First-principles data

Task: estimate the r²SCAN+rVV10 result for trigonal Li₂Ca₃Zn₂P₄ (P3̄m1).
Answer: cell volume (11 atoms) 208.0 Å³ and volume per atom 18.91 Å³

Q: What does r²SCAN+D3(BJ) give for rhombohedral Se₄O₉ (R3̄)?
A: The cell volume (hexagonal axes) is 979.7 Å³, the number of formula units Z is 6 and the volume per atom is 12.56 Å³.

Q: What does AM05 give for cubic K₃PS₄ (I4̄3m)?
A: The cell volume (Z = 2) is 451.4 Å³ and the volume per atom is 28.21 Å³.

Task: estimate the vdW-DF2 result for orthorhombic CsYCdSe₃ (Cmcm).
Answer: volume of the unit cell 827.8 Å³ and number of formula units Z 4

Task: estimate the DFT-r2SCAN result for rhombohedral CsKSi₂H₆ (R3̄m).
Answer: volume of the unit cell (hexagonal axes, 30 atoms) 627.6 Å³

Task: estimate the DFT-r2SCAN result for tetragonal MgInGa₂ (P4/mmm).
Answer: unit-cell volume (Z = 1) 80.24 Å³

Task: estimate the HSEsol result for orthorhombic NaCdSb (Pnma).
Answer: cell volume V 315.0 Å³ and number of atoms in the cell 12

Q: What does DFT (LDA) give for defect chalcopyrite ZnGa₂Te₄?
A: The unit cell volume is 398.1 Å³ and the number of atoms in the cell is 14.

Q: What does PET-MAD-S 1.6 (machine-learned potential) give for orthorhombic Ti₂HfCN₂ (Immm)?
A: The unit cell volume (12 atoms) is 126.3 Å³ and the volume per atom is 10.53 Å³.

Q: What does r²SCAN+rVV10 give for monoclinic CaCdI₄ (Cm)?
A: The unit cell volume is 1704 Å³, the number of atoms in the cell is 36 and the volume per atom is 47.34 Å³.

Q: What does r²SCAN+rVV10 give for Mg2P2Se6 (R-3)?
A: The volume of the unit cell (hexagonal axes, Z = 3) is 716.4 Å³ and the volume per atom is 23.88 Å³.

Task: estimate the optB88-vdW result for orthorhombic NbPSe (Immm).
Answer: volume of the unit cell (Z = 4) 215.9 Å³